Formula & Space group & System & Theory & Median mean free path of heat-carrying phonons [nm] & Median group speed of heat-conducting phonon modes [km/s] & Median phonon scattering time for heat-carrying modes [ps] \\
\hline
C$_{4}$Y$_{3}$ & P4/mnc & at 600 K & r2SCAN & 16 & 3.4 & 4.6 \\
HoOCl & P4/nmm & at 300 K & r2SCAN & 8.8 & 2.6 & 4.0 \\